Calculated properties

Compound, Space group, Method, "Unit cell volume (hexagonal axes, Z = 3) [Å³]"
Li2RuF, R-3m, r²SCAN, 128.5